DFT results

Ca2BiF in P21/c, monoclinic, evaluated at temperature T = 300 K by r2SCAN+rVV10 => wavenumber below which vibrational modes carry 50% of the heat current 31 1/cm, wavenumber below which vibrational modes carry 90% of the heat current 171 1/cm
MnIn2TiO6 in R3, rhombohedral, evaluated at temperature T = 600 K by r2SCAN+U => wavenumber below which vibrational modes carry 50% of the heat current 61 1/cm, wavenumber below which vibrational modes carry 90% of the heat current 142 1/cm
Ni2MnTi3(PO4)6 in R3, rhombohedral, evaluated at temperature T = 600 K by r2SCAN+U => wavenumber below which vibrational modes carry 50% of the heat current 57 1/cm, wavenumber below which vibrational modes carry 90% of the heat current 202 1/cm
GdY7O12 in I212121, at 600 K by DFT (r2SCAN) => wavenumber below which vibrational modes carry 50% of the heat current 53 1/cm, wavenumber below which vibrational modes carry 90% of the heat current 118 1/cm